{"compound": "glassy Si18.7B10.1Ge4.3Sr2.9O64", "method": "r2SCAN", "remark": "a learned potential made the glass", "static dielectric constant": 4.853}